Simulation summary

Task: estimate the DFT (LDA) result for MnS (manganese monosulfide) in P6₃/mmc (remark: not the ground state; doubtful: it relaxed to a cell whose proportions differ from the given one's by over 8%).
Answer: volume of the conventional unit cell (Z = 2) 48.25 Å³

Task: estimate the DFT-PBEsol result for Hf₆Sn₂Ge in P6̄2m.
Answer: volume of the conventional unit cell 185.5 Å³ and number of formula units Z 1

Task: estimate the DFT-r2SCAN result for CaNiSn in P4/nmm.
Answer: volume of the conventional unit cell 134.6 Å³ and number of formula units Z 2

Task: estimate the r2SCAN+rVV10 result for K3NpSn2Te6 in C2/m.
Answer: volume of the conventional unit cell (Z = 2) 855.8 Å³ and volume per atom 35.66 Å³

Task: estimate the DFT-r2SCAN result for BaTl in Pm3̄m.
Answer: volume of the conventional unit cell 79.08 Å³ and number of atoms in the cell 2

Q: What does SevenNet-0 (machine-learned potential) give for Ca₃Sn₂PbS₆ in C2/m?
A: The volume of the conventional unit cell is 595.8 Å³ and the number of atoms in the cell is 24.

Task: estimate the DFT-r2SCAN result for TaTiC in P31m.
Answer: volume of the conventional unit cell (Z = 3) 120.5 Å³

Q: What does DFT-r2SCAN give for RhPt5Ru4 in P4/mmm?
A: The volume of the conventional unit cell (10 atoms) is 143.8 Å³.

Task: estimate the r2SCAN+rVV10 result for Rb₂PuBr₄ in C2/m.
Answer: volume of the conventional unit cell (Z = 2) 496.9 Å³

Task: estimate the r2SCAN+rVV10 result for Sb₂Se in P1.
Answer: volume of the conventional unit cell 189.6 Å³ and number of formula units Z 2

Task: estimate the DFT-PBEsol result for Fe₃Co₃PdNi₅ in Pmm2.
Answer: volume of the conventional unit cell 132.8 Å³ and number of atoms in the cell 12

Q: What does HISS give for Ag3CuIn2 in Pm?
A: The volume of the conventional unit cell (Z = 1) is 109.0 Å³ and the volume per atom is 18.17 Å³.